Calculated properties

| Compound | Symmetry | Functional | Hole Fermi surface complexity factor (HSE06) | Minimum effective mass of holes over all directions at the HSE06 level [m0] | HSE06-calculated hole mass mh along the highest-mass direction [m0] | Smallest HSE06 direct gap between the top two valence bands near the band edge [eV] | Assured HSE06 complexity factor for holes | Assured hole DOS mass mdh calculated with the HSE06 hybrid functional [m0] |
|---|---|---|---|---|---|---|---|---|
| AgMgBeAlTe₄ | I4̄ | DFT-HSE06 | 1.1 | 0.59 | 0.64 | 0.01 | 1.1 | 0.66 |